DFT results

r2SCAN+U predicts that Ag5Mn4O10 (P1) has a volume of the unit cell of 234.1 Å³, a number of atoms in the cell of 19 and a volume per atom of 12.32 Å³.
GGA-PBE predicts that NbOsAs (Pnma) has a volume of the unit cell (Z = 4) of 189.2 Å³ and a volume per atom of 15.77 Å³.
GGA-PBEsol gives AuGa (#11) a volume of the unit cell of 68.75 Å³, a number of formula units Z of 2 and a volume per atom of 17.19 Å³.
EAM (force field) gives TiMo₅PtAl (#25) a volume of the unit cell of 131.2 Å³, a number of formula units Z of 1 and a volume per atom of 16.40 Å³.
BLYP predicts that BaSrHf₂O₆ (#121) has a volume of the unit cell of 297.8 Å³ and a number of formula units Z of 2.
vdW-DF2 gives NaAgC₂ (#123) a volume of the unit cell (Z = 1) of 78.44 Å³.
r2SCAN+rVV10 gives Ta(CN₂)N (#12) a volume of the unit cell (20 atoms) of 265.4 Å³.
r2SCAN+SOC predicts that TiMo₅ (#2) has a volume of the unit cell of 93.63 Å³ and a number of formula units Z of 1.